formula & space group & system & method & remark & result \\
\hline
K2AgCuTe2 & P-6m2 & - & GW (G0W0 from HSE06) & - & calculated E$_{gap}$ 1.66 eV \\
K$_{2}$ReF$_{6}$ (dipotassium hexafluororhenate) & P4$_{2}$/mnm & - & DFT-r2SCAN & - & separation of the two highest valence bands in the VBM spin channel 0.00 eV \\
Hf$_{2}$CoAl$_{3}$ & P6$_{3}$/mmc & - & DFT-r2SCAN & - & C11 271 GPa; C12 72.6 GPa; C13 67.3 GPa; C33 280 GPa; C44 112 GPa \\
Li$_{3}$Mn$_{2}$Cl$_{8}$ & C2/m & - & r²SCAN+U & - & zz component of the Mn electric-field-gradient tensor in its principal axis system -1.28 ×10²¹ V/m²; asymmetry parameter η of the Mn EFG tensor 0.08; magnitude of the Mn quadrupole coupling constant 10.2 MHz; highest Mn NQR frequency 3.07 MHz \\
BaAl$_{4}$ & I4/mmm & - & DFT-r2SCAN & - & Ba 5d PDOS at E$_{F}$ (states/eV/Ba atom) 0.22; Al 3p PDOS at E$_{F}$ (states/eV/Al atom) 0.18 \\
SrMgZn2 & Amm2 & - & rev-vdW-DF2 & doubtful: it includes the strain energy of another functional's geometry & formation energy from the elements -0.16 eV/atom \\
ordered Cd$_{0.2}$Zn$_{0.8}$Te & P3m1 & biaxial ε$_{∥}$ = +2%, (0001) plane & DFT-r2SCAN & - & ε$_{zz}$ (z normal to the (0001) plane) -1.062 % \\
Os$_{3}$Pd–a-ZrO$_{2}$ interface & - & - & DFT-r2SCAN & a learned potential made the glass; this method failed a lab check: effective work function on HfO₂ & WF_eff 4.512 eV \\